DFT results

1. body-centered cubic W: WC conventional cell volume (2 atoms) 31.65 Å³
2. AgSbO2 (space group P4mm): PBE+D3(BJ) conventional cell volume (4 atoms) 58.91 Å³
3. Mg4H2O5 (space group P-3m1): PBE+D3(BJ) conventional cell volume 94.01 Å³, number of formula units Z 1, volume per atom 8.546 Å³
4. Ti2ZnGa (space group P4/mmm): PBEsol conventional cell volume (4 atoms) 59.79 Å³, volume per atom 14.95 Å³
5. La2ZnAs4 (space group P-4m2): PBEsol conventional cell volume 161.6 Å³, number of formula units Z 1
6. Mo6Ni3GaN2 (space group P2_1): r2SCAN conventional cell volume (24 atoms) 295.0 Å³
7. BeIn2SnAs2P2 (space group Fmm2): r2SCAN conventional cell volume 766.1 Å³, number of formula units Z 4, volume per atom 23.94 Å³
8. InSc2Hf (space group P4/mmm): r2SCAN conventional cell volume 91.12 Å³, number of atoms in the cell 4, volume per atom 22.78 Å³